LiTi2O4 (#44); DFT-r2SCAN; E_f: -3.05 eV per atom
olivine-type Ca2SnS4; DFT-HSE06; atomic volume: 27.0 A^3/atom
Ti4MoIr3 (#139); DFT-HSE06; average DOS within approximately ±0.2 eV of the Fermi level: 0.419 states/eV per atom
IrCuC4 (#65); DFT-PBEsol; atomic volume: 10.6 A^3/atom
In4S2Se3Te, neutral antisite Te on the S sublattice (site 1 of 2) in a sheet, simulation box of 20 atoms; r2SCAN+SOC (remark: doubtful); E_vac − E_CBM: 5.28 eV
AgZn2AlTe4 (#121); r2SCAN+rVV10; distance to the convex hull: 5 meV per atom; cohesive energy E_c: 3.00 eV per atom; volumetric mass density: 5.52 g/cm^3; heat of formation with spin-orbit effects included: -0.451 eV per atom
Sc2InN (#63); DFT-r2SCAN; avg. Im ε_inter for λ from 800 to 2500 nm: 17
Ti4CrIr3 (#123); DFT-r2SCAN; net magnetization: 0.02 μB per atom
BaMg5Bi4(10-12) (#164); r2SCAN+rVV10; surface energy σ: 0.45 J/m²
MnAmSbO6 (P-31c); r2SCAN+U; distance to the convex hull: 18 meV per atom; volumetric mass density: 7.47 g/cm^3; heat of formation with spin-orbit effects included: -2.275 eV per atom
YNiCuGa2 (#119); DFT-r2SCAN; optical dielectric constant (real part, 633 nm): -4.8; imaginary dielectric function ε_2(633 nm): 8.6
K3NaV2O7 (#12); DFT-r2SCAN; distance to the convex hull: 0.0 meV per atom; cohesive energy E_c: 5.00 eV per atom; volumetric mass density: 2.82 g/cm^3
Sb2B4O8(C2O4) (P1); r2SCAN+rVV10; volumetric mass density: 3.35 g/cm^3; E_compound − E_competing phases: 92 meV per atom; cohesive energy E_c: 5.91 eV per atom
Zn3BeSe4 (#215), Se vacancy; r2SCAN with HSE06 band edges; spectral width of the emission at T = 300 K (h⁺ capture, initial q = +1): 0.58 eV
Ti6Ni5Rh (#12); DFT-r2SCAN; mean net atomic charge of Ti from Bader analysis: 1.31 e; mean net atomic charge of Ni from Bader analysis: -1.24 e; mean net atomic charge of Rh from Bader analysis: -1.63 e
hexagonal WSe2(0001) covered by tetragonal AlInAs2(100) [zincblende (110)], fit 2; r2SCAN+rVV10 with HSE06 band edges; valence band step from WSe2 to AlInAs2: -0.0623 eV; conduction band step from WSe2 to AlInAs2: -0.0798 eV